DFT results

* Ti$_{4}$CN$_{3}$ (#221): PBEsol λ$_{ep}$ 0.528, electronic mean free path ℓ at room temperature 5.402 nm
* W$_{2}$TaN$_{3}$ (#189): PBEsol average volume per atom 10 Å³/atom
* CdLi$_{2}$Se$_{2}$ (#160): r2SCAN+rVV10 average volume per atom 22 Å³/atom
* La$_{4}$O$_{4}$Se$_{3}$ (#38): r2SCAN ρ$_{calc}$ 6.10 g/cm^3, energy relative to competing phases -37 meV atom⁻¹, cohesive energy 6.28 eV/atom [experimental value: density 6.19 g/cm³ (single crystal, directly measured density)]
* hcp Mg (P63/mmc), +3% biaxial strain in the (10-10) plane: PBEsol bulk resistivity at room temperature 4 μΩ cm [experimental value: unstrained Mg (hexagonal, P63/mmc): resistivity 4.45 μΩ cm (298 K)]
* gadolinium oxyselenide (#164): r2SCAN maximum local magnetic moment 6.86 μ_B, saturation magnetisation μ_0M_s 0.00 T, lowest energy among non-FM spin configurations, referenced to FM -6 meV per magnetic atom
* Pd$_{3}$MgB (#221): r2SCAN magnetic moment per atom 0.0 μ_B/atom
* Li$_{2}$CaS$_{2}$O$_{8}$ (#15): r2SCAN ρ$_{calc}$ 2.65 g/cm^3, cohesive energy 4.78 eV/atom